Calculated properties

Compound & Space group & Case & Method & Remark & Result \\
\hline
monoclinic CaZnTi$_2$O$_6$ & C2/c & electron transport & r2SCAN + SOC & - & peak relaxation-time-normalized power factor at room temperature 17 ×10¹⁰ W/(m K² s); peak relaxation-time-normalized power factor at 600 K 20 ×10¹⁰ W/(m K² s); peak relaxation-time-normalized power factor at 900 K 20 ×10¹⁰ W/(m K² s) \\
TeSeO & P21/m & holes & HSE06 + SOC & - & peak relaxation-time-normalized power factor at room temperature 6.4 ×10¹⁰ W/(m K² s); peak relaxation-time-normalized power factor at 600 K 18 ×10¹⁰ W/(m K² s); peak relaxation-time-normalized power factor at 900 K 39 ×10¹⁰ W/(m K² s) \\
CuZn2AlS4 & I-42m & holes & HSE06 + SOC & - & peak relaxation-time-normalized power factor at room temperature 18 ×10¹⁰ W/(m K² s); peak relaxation-time-normalized power factor at 600 K 46 ×10¹⁰ W/(m K² s); peak relaxation-time-normalized power factor at 900 K 63 ×10¹⁰ W/(m K² s) \\
NbIrSn & F-43m & holes & r2SCAN + SOC & The undoped crystal's own electrons and holes change the coefficient by 10 μV/K or more up to 10¹⁸ per cm³ at 600 K and up to 10¹⁹ at 900 K, and the second set's often at heavier doping and lower temperature too. Those values, of which some even have their sign reversed, hang on the gap, and on giving electrons and holes the same relaxation time. HSE06 gives these bands a gap of 1.24 eV & peak relaxation-time-normalized power factor at room temperature 36 ×10¹⁰ W/(m K² s); peak relaxation-time-normalized power factor at 600 K 100 ×10¹⁰ W/(m K² s); peak relaxation-time-normalized power factor at 900 K 150 ×10¹⁰ W/(m K² s) \\
BaH2TeO2F4 & Pmn21 & holes & HSE06 + SOC & The holes are so heavy that they may hop rather than move in bands, which the calculation assumes & peak relaxation-time-normalized power factor at 600 K 8.2 ×10¹⁰ W/(m K² s); peak relaxation-time-normalized power factor at 900 K 7.6 ×10¹⁰ W/(m K² s) \\
tetragonal Zn$_3$WN$_4$ & I$\bar{4}$2m & p-type transport & HSE06 + SOC & - & peak relaxation-time-normalized power factor at room temperature 25 ×10¹⁰ W/(m K² s); peak relaxation-time-normalized power factor at 600 K 56 ×10¹⁰ W/(m K² s); peak relaxation-time-normalized power factor at 900 K 74 ×10¹⁰ W/(m K² s) \\
orthorhombic ordered Ba$_{1.5}$Sr$_{0.5}$Ge & Ibam & electron transport & r2SCAN + SOC & The undoped crystal's own electrons and holes change the coefficient by 10 μV/K or more up to 10¹⁸ per cm³ at 300 K, up to 10¹⁹ at 600 K and up to 10²⁰ at 900 K, and the second set's often at heavier doping and lower temperature too. Those values hang on the gap, and on giving electrons and holes the same relaxation time. r2SCAN usually makes a gap too narrow. HSE06 gives these bands a gap of 0.24 eV & (PF/τ)_max (300 K, abs(S) ≥ 100 μV/K) 2.0 ×10¹⁰ W/(m K² s); (PF/τ)_max (600 K, abs(S) ≥ 100 μV/K) 5.7 ×10¹⁰ W/(m K² s); (PF/τ)_max (900 K, abs(S) ≥ 100 μV/K) 19 ×10¹⁰ W/(m K² s) \\
monoclinic Pb$_2$Ti$_3$O$_8$ & C2/m & p-type transport & HSE06 + SOC & - & peak relaxation-time-normalized power factor at room temperature 4.3 ×10¹⁰ W/(m K² s); peak relaxation-time-normalized power factor at 600 K 12 ×10¹⁰ W/(m K² s); peak relaxation-time-normalized power factor at 900 K 20 ×10¹⁰ W/(m K² s) \\
monoclinic Sb$_2$Te$_3$ & C2/m & p-type transport & HSE06 + SOC & - & peak relaxation-time-normalized power factor at room temperature 9.3 ×10¹⁰ W/(m K² s); peak relaxation-time-normalized power factor at 600 K 24 ×10¹⁰ W/(m K² s); peak relaxation-time-normalized power factor at 900 K 37 ×10¹⁰ W/(m K² s) \\
KZn4P3 & #166 & holes in the valence band & HSE06 + SOC & - & peak relaxation-time-normalized power factor at room temperature 8.6 ×10¹⁰ W/(m K² s); peak relaxation-time-normalized power factor at 600 K 19 ×10¹⁰ W/(m K² s); peak relaxation-time-normalized power factor at 900 K 29 ×10¹⁰ W/(m K² s) \\
tetragonal Ag$_2$GaBO$_4$ & I$\bar{4}$ & p-type transport & r2SCAN + SOC & The undoped crystal's own electrons and holes change the coefficient by 10 μV/K or more up to 10¹⁸ per cm³ at 600 K and up to 10¹⁹ at 900 K, and the second set's often at heavier doping and lower temperature too. Those values, of which some even have their sign reversed, hang on the gap, and on giving electrons and holes the same relaxation time. r2SCAN usually makes a gap too narrow. HSE06 gives these bands a gap of 2.03 eV & peak relaxation-time-normalized power factor at room temperature 26 ×10¹⁰ W/(m K² s); peak relaxation-time-normalized power factor at 600 K 29 ×10¹⁰ W/(m K² s); peak relaxation-time-normalized power factor at 900 K 28 ×10¹⁰ W/(m K² s) \\
triclinic CeHf$_7$O$_{16}$ & P1 & p-type transport & r2SCAN + SOC & - & peak relaxation-time-normalized power factor at room temperature 7.9 ×10¹⁰ W/(m K² s); peak relaxation-time-normalized power factor at 600 K 14 ×10¹⁰ W/(m K² s); peak relaxation-time-normalized power factor at 900 K 15 ×10¹⁰ W/(m K² s) \\
orthorhombic Ca(N$_3$)$_2$ & Fddd & electron transport & r2SCAN + SOC & - & (PF/τ)_max (300 K, abs(S) ≥ 100 μV/K) 4.7 ×10¹⁰ W/(m K² s); (PF/τ)_max (600 K, abs(S) ≥ 100 μV/K) 16 ×10¹⁰ W/(m K² s) \\
rhombohedral Bi$_2$GeS$_4$ & R$\bar{3}$m & p-type transport & HSE06 + SOC & - & peak relaxation-time-normalized power factor at room temperature 33 ×10¹⁰ W/(m K² s); peak relaxation-time-normalized power factor at 600 K 72 ×10¹⁰ W/(m K² s); peak relaxation-time-normalized power factor at 900 K 86 ×10¹⁰ W/(m K² s) \\
orthorhombic Sr$_2$ZnHfS$_5$ & Cmc2$_1$ & p-type transport & r2SCAN + SOC & - & peak relaxation-time-normalized power factor at room temperature 7.4 ×10¹⁰ W/(m K² s); peak relaxation-time-normalized power factor at 900 K 22 ×10¹⁰ W/(m K² s) \\
monoclinic BiIn$_3$S$_4$ & Cc & electron transport & r2SCAN + SOC & The undoped crystal's own electrons and holes change the coefficient by 10 μV/K or more up to 10¹⁸ per cm³ at 900 K, and the second set's often at heavier doping and lower temperature too. Those values hang on the gap, and on giving electrons and holes the same relaxation time. r2SCAN usually makes a gap too narrow. HSE06 gives these bands a gap of 1.05 eV & peak relaxation-time-normalized power factor at room temperature 2.2 ×10¹⁰ W/(m K² s); peak relaxation-time-normalized power factor at 600 K 5.7 ×10¹⁰ W/(m K² s); peak relaxation-time-normalized power factor at 900 K 10 ×10¹⁰ W/(m K² s) \\
triclinic Sc(NH$_3$)Br$_3$ & P$\bar{1}$ & p-type transport & HSE06 + SOC & - & peak relaxation-time-normalized power factor at room temperature 6.7 ×10¹⁰ W/(m K² s); peak relaxation-time-normalized power factor at 600 K 11 ×10¹⁰ W/(m K² s); peak relaxation-time-normalized power factor at 900 K 14 ×10¹⁰ W/(m K² s) \\
Ba3(BO3)(PO4) & P63mc & holes & r2SCAN + SOC & - & peak relaxation-time-normalized power factor at room temperature 7.2 ×10¹⁰ W/(m K² s); peak relaxation-time-normalized power factor at 600 K 12 ×10¹⁰ W/(m K² s); peak relaxation-time-normalized power factor at 900 K 15 ×10¹⁰ W/(m K² s) \\
orthorhombic HfP$_2$ & Pnma & p-type transport & HSE06 + SOC & - & peak relaxation-time-normalized power factor at room temperature 0.51 ×10¹⁰ W/(m K² s); peak relaxation-time-normalized power factor at 600 K 1.8 ×10¹⁰ W/(m K² s); peak relaxation-time-normalized power factor at 900 K 3.1 ×10¹⁰ W/(m K² s) \\
GaTeCl & Pnnm & holes & r2SCAN + SOC & - & peak relaxation-time-normalized power factor at room temperature 3.6 ×10¹⁰ W/(m K² s); peak relaxation-time-normalized power factor at 600 K 11 ×10¹⁰ W/(m K² s); peak relaxation-time-normalized power factor at 900 K 20 ×10¹⁰ W/(m K² s) \\
triclinic Nb$_2$S$_9$ & P$\bar{1}$ & p-type transport & HSE06 + SOC & - & peak relaxation-time-normalized power factor at room temperature 4.6 ×10¹⁰ W/(m K² s); peak relaxation-time-normalized power factor at 600 K 4.4 ×10¹⁰ W/(m K² s); peak relaxation-time-normalized power factor at 900 K 4.3 ×10¹⁰ W/(m K² s) \\
monoclinic LaP$_7$ & P2$_1$/c & p-type transport & HSE06 + SOC & - & peak relaxation-time-normalized power factor at room temperature 14 ×10¹⁰ W/(m K² s); peak relaxation-time-normalized power factor at 600 K 22 ×10¹⁰ W/(m K² s); peak relaxation-time-normalized power factor at 900 K 25 ×10¹⁰ W/(m K² s) \\
orthorhombic TmPdAs & Pnma & electron transport & r2SCAN + SOC & The undoped crystal's own electrons and holes change the coefficient by 10 μV/K or more up to 10¹⁹ per cm³ at 300 K, up to 10²⁰ at 600 K and up to 10²⁰ at 900 K, and the second set's often at heavier doping and lower temperature too. Those values hang on the gap, and on giving electrons and holes the same relaxation time. r2SCAN usually makes a gap too narrow. In the DFT code and without spin-orbit coupling, HSE06 gives these bands no gap & peak relaxation-time-normalized power factor at room temperature 15 ×10¹⁰ W/(m K² s); peak relaxation-time-normalized power factor at 600 K 40 ×10¹⁰ W/(m K² s); peak relaxation-time-normalized power factor at 900 K 64 ×10¹⁰ W/(m K² s) \\
cubic CsSnBr3 & Pm-3m & holes & r2SCAN + SOC & The undoped crystal's own electrons and holes change the coefficient by 10 μV/K or more up to 10¹⁸ per cm³ at 600 K and up to 10¹⁸ at 900 K, and the second set's often at heavier doping and lower temperature too. Those values hang on the gap, and on giving electrons and holes the same relaxation time. r2SCAN usually makes a gap too narrow. HSE06 gives these bands a gap of 0.34 eV & (PF/τ)_max (600 K, abs(S) ≥ 100 μV/K) 2.1 ×10¹⁰ W/(m K² s); (PF/τ)_max (900 K, abs(S) ≥ 100 μV/K) 4.5 ×10¹⁰ W/(m K² s) \\
Sr2ZnN2 & I4/mmm & electrons & r2SCAN + SOC & The undoped crystal's own electrons and holes change the coefficient by 10 μV/K or more up to 10¹⁸ per cm³ at 900 K, and the second set's often at heavier doping and lower temperature too. Those values hang on the gap, and on giving electrons and holes the same relaxation time. r2SCAN usually makes a gap too narrow. HSE06 gives these bands a gap of 1.64 eV & peak relaxation-time-normalized power factor at room temperature 24 ×10¹⁰ W/(m K² s); peak relaxation-time-normalized power factor at 600 K 67 ×10¹⁰ W/(m K² s); peak relaxation-time-normalized power factor at 900 K 100 ×10¹⁰ W/(m K² s) \\
monoclinic Ba$_2$P$_7$Cl & P2$_1$/m & p-type transport & HSE06 + SOC & - & peak relaxation-time-normalized power factor at room temperature 13 ×10¹⁰ W/(m K² s); peak relaxation-time-normalized power factor at 600 K 29 ×10¹⁰ W/(m K² s); peak relaxation-time-normalized power factor at 900 K 37 ×10¹⁰ W/(m K² s) \\
BaAu2SnS4 & C2221 & electrons & HSE06 + SOC & - & peak relaxation-time-normalized power factor at room temperature 2.5 ×10¹⁰ W/(m K² s); peak relaxation-time-normalized power factor at 600 K 6.5 ×10¹⁰ W/(m K² s); peak relaxation-time-normalized power factor at 900 K 11 ×10¹⁰ W/(m K² s) \\
LiMg2Tl & Fm-3m & holes & r2SCAN + SOC & The undoped crystal's own electrons and holes change the coefficient by 10 μV/K or more up to 10²¹ per cm³ at 300 K, up to 10²¹ at 600 K and up to 10²¹ at 900 K, and the second set's often at heavier doping and lower temperature too. Those values, of which some even have their sign reversed, hang on the overlap, and on giving electrons and holes the same relaxation time. r2SCAN can close a real gap. HSE06 gives these bands no gap & peak relaxation-time-normalized power factor at 600 K 0.0011 ×10¹⁰ W/(m K² s) \\
monoclinic ordered CdGeAs$_{1.5}$P$_{0.5}$ & C2 & p-type transport & r2SCAN + SOC & The undoped crystal's own electrons and holes change the coefficient by 10 μV/K or more up to 10¹⁸ per cm³ at 600 K and up to 10¹⁹ at 900 K, and the second set's often at heavier doping and lower temperature too. Those values hang on the gap, and on giving electrons and holes the same relaxation time. r2SCAN usually makes a gap too narrow. HSE06 gives these bands a gap of 0.83 eV & (PF/τ)_max (300 K, abs(S) ≥ 100 μV/K) 5.7 ×10¹⁰ W/(m K² s); (PF/τ)_max (600 K, abs(S) ≥ 100 μV/K) 27 ×10¹⁰ W/(m K² s) \\
orthorhombic Ag$_2$S & Cmcm & p-type transport & r2SCAN + SOC & - & peak relaxation-time-normalized power factor at room temperature 28 ×10¹⁰ W/(m K² s); peak relaxation-time-normalized power factor at 600 K 68 ×10¹⁰ W/(m K² s); peak relaxation-time-normalized power factor at 900 K 98 ×10¹⁰ W/(m K² s) \\
BaPd2Se4 & P21/m & electrons & r2SCAN + SOC & The undoped crystal's own electrons and holes change the coefficient by 10 μV/K or more up to 10¹⁸ per cm³ at 600 K and up to 10¹⁹ at 900 K, and the second set's often at heavier doping and lower temperature too. Those values hang on the gap, and on giving electrons and holes the same relaxation time. r2SCAN usually makes a gap too narrow. HSE06 gives these bands a gap of 1.09 eV & peak relaxation-time-normalized power factor at room temperature 4.1 ×10¹⁰ W/(m K² s); peak relaxation-time-normalized power factor at 600 K 10 ×10¹⁰ W/(m K² s); peak relaxation-time-normalized power factor at 900 K 17 ×10¹⁰ W/(m K² s) \\
Tb2MgGe2 & P4/mbm & holes & hybrid DFT (HSE06) & - & peak relaxation-time-normalized power factor at room temperature 0.12 ×10¹⁰ W/(m K² s); peak relaxation-time-normalized power factor at 600 K 0.21 ×10¹⁰ W/(m K² s); peak relaxation-time-normalized power factor at 900 K 0.39 ×10¹⁰ W/(m K² s) \\